Simulation summary

orthorhombic ordered Zr0.5Hf0.5O2 (#65) was studied in MACE-MPA-0 (machine-learned potential), where its conventional cell volume equals 156.5 Å³, its number of atoms in the cell equals 12 and its volume per atom equals 13.04 Å³.